[DFT (r2SCAN)] SrNd3Os4Si12 (Imm2): density ρ = 7.46 g/cm3, energy relative to competing phases = 43 meV/atom, N(E_F) = 0.34 per eV per atom
[optB86b-vdW] PbBi (Cmcm): density ρ = 10.87 g/cm3, N(E_F) = 0.45 per eV per atom
[DFT (r2SCAN)] Ca2NiSi (P-3m1), no spin: density ρ = 2.96 g/cm3, cohesion energy = 3.82 eV/atom, N(E_F) = 0.423 per eV per atom
[DFT (r2SCAN)] V5Fe6Ga (Immm): density ρ = 7.22 g/cm3
[DFT (r2SCAN)] LaVGe3 (P63/mmc): density ρ = 6.86 g/cm3, energy relative to competing phases = -49 meV/atom, cohesion energy = 4.68 eV/atom, N(E_F) = 0.12 per eV per atom
[DFT (r2SCAN)] CeMgSn (Pnma): density ρ = 5.67 g/cm3, energy relative to competing phases = -46 meV/atom